Calculated properties

| crystal | space group | method | calculated Eg (direct) [eV] | calculated SOC-corrected band gap [eV] | calculated Eg^dir (with SOC) [eV] |
|---|---|---|---|---|---|
| CaSeF6 | R-3 | hybrid DFT (HSE06) | 6.02 | 5.85 | 5.90 |